Calculations on CdBa<sub>2</sub>Te<sub>3</sub> (#62) with r²SCANh yield a volume of the unit cell (Z = 4) of 916.3 Å³ and a volume per atom of 38.18 Å³.
With SevenNet-l3i5 (machine-learned potential), we obtain for NbLiBr<sub>6</sub> (#148) a volume of the unit cell (hexagonal axes, 24 atoms) of 731.0 Å³.